Simulation summary

HfSi2 on 3C-SiC(001) by r²SCAN with HSE06 band edges (remark: this method failed its lab check) → ΦBn 0.32 eV, ΦBp 1.90 eV
amorphous Al61Hf30Zr9 oxide by r²SCAN with HSE06's shift (remark: a learned potential made the glass) → calculated Tauc-plot optical bandgap 5.597 eV, refractive index at 633 nm 1.863